{"compound": "MgZn2Te3", "space_group": "C222_1", "method": "DFT (PBEsol)", "conventional cell volume (Z = 4) [Å³]": 711.9}
{"compound": "Cs8Zn3BeTi4O16", "space_group": "C2", "method": "DFT (r2SCAN)", "conventional cell volume [Å³]": 1178, "number of formula units Z": 2}